Simulation summary

According to DFT (r2SCAN), Zn3Be11S13 (No. 1) has an E_f of -1.09 eV/atom.

At the DFT (LDA) level, TaMoCo2 (No. 47) (remark: doubtful: it includes the strain energy of another functional's geometry) shows an E_f of -0.09 eV/atom.

At the DFT (r2SCAN) level, Ni3Mn3S8 (No. 166) shows an E_f of -0.72 eV/atom.

According to r2SCAN+U, TiTa3O6 (No. 182) has an E_f of -2.79 eV/atom.

According to DFT-PBEsol, ordered MgYCuAs1.5P0.5 (No. 8) has an E_f of -0.85 eV/atom.

At the r2SCAN+U+rVV10 level, C2H9CoNO7P2 (No. 2) shows an E_f of -1.13 eV/atom.

At the hybrid DFT (HSE06) level, Ag4W5O17 (No. 2) shows an E_f of -1.66 eV/atom.

According to PET-OMat-S (machine-learned potential), ordered KCaI2.5Br0.5 (No. 1) has an E_f of -1.75 eV/atom.

At the DFT (r2SCAN) level, K2BaNpO5 (Immm) shows an E_f of -2.76 eV/atom.

According to DFT (r2SCAN), Sc3Pd12Ga (No. 123) has an E_f of -0.77 eV/atom.

According to DFT (r2SCAN), Mg6AuIn (No. 123) has an E_f of -0.22 eV/atom.

According to DFT (r2SCAN), CaPd4Al6 (P-6m2) has an E_f of -0.75 eV/atom.

According to DFT (r2SCAN), FeB-type HfSi has an E_f of -0.85 eV/atom. Experiment gives it a formation enthalpy of -34 kcal/mol, or -0.737 eV/atom (298 K, listed as formation energy).

According to DFT (r2SCAN), ScBS3 (No. 62) has an E_f of -1.22 eV/atom.

According to r2SCAN+rVV10, PtInF6 (No. 12) has an E_f of -1.99 eV/atom.

According to r2SCAN+rVV10, jeppeite (K2Ti6O13) (C2/m) has an E_f of -3.25 eV/atom.

At the DFT (r2SCAN) level, Li60Ta11AsO60 (No. 12) shows an E_f of -2.48 eV/atom.

According to r2SCAN+U, KUCl5 (No. 15) has an E_f of -2.14 eV/atom. Measurements on KUCl5 (phase not stated) find a formation enthalpy of -353.3 kcal/mol (298 K).

At the DFT (r2SCAN) level, Y3Ru2Al9 (No. 71) shows an E_f of -0.61 eV/atom.

At the r2SCAN+rVV10 level, C12H16Cl4N2O6Pd (P-1) shows an E_f of -0.53 eV/atom.

At the r2SCAN+SOC level, ordered AgZnAl0.5Ga0.5Se3 (No. 1) (remark: doubtful: it includes the strain energy of another functional's geometry) shows an E_f of -0.68 eV/atom.

At the BLYP level, stannite Cu2CdSnSe4 shows an E_f of -0.41 eV/atom.

At the DFT (r2SCAN) level, Pd7InSb2 (No. 139) shows an E_f of -0.46 eV/atom.

According to DFT (r2SCAN), Sc5Mg2Hf (No. 139) has an E_f of 0.00 eV/atom.

According to DFT (r2SCAN), NaMgScTeSe2 (R-3m) has an E_f of -1.55 eV/atom.

According to r2SCAN+rVV10, C12H12N2O2 (No. 15) has an E_f of -0.06 eV/atom.

According to DFT (r2SCAN), Ba2C (No. 225) has an E_f of 0.57 eV/atom.

According to DFT (r2SCAN), Ta2Nb2Pt (No. 8) has an E_f of -0.24 eV/atom.

According to hybrid DFT (HSE06), Nb11Mo6ReO48 (No. 1) has an E_f of -2.36 eV/atom.

According to DFT (r2SCAN), EuTa2N4 (No. 63) has an E_f of -1.41 eV/atom.

According to DFT-PBEsol, CoPtNi2Si4 (No. 38) (Amm2 ordering, 60% unlike pairs) (remark: doubtful: it relaxed to a cell whose proportions differ from the given one's by over 8%) has an E_f of -0.41 eV/atom.

At the hybrid DFT (HSE06) level, Sn2Ge9Pb (P3m1) shows an E_f of 0.10 eV/atom.